DFT results

ZnCoGe2O6 (P-1) by r²SCAN+U shifted to the HSE06 gap → threshold energy for direct absorption of 1 per micrometer 4.04 eV, theoretical absorption threshold measured from the band-gap energy 1.09 eV, threshold energy for direct absorption of 10 per micrometer 4.93 eV, α_direct at λ = 589 nm 0.00 per μm, photovoltaic efficiency limit of a 0.5 μm film from direct optical transitions 0.6 %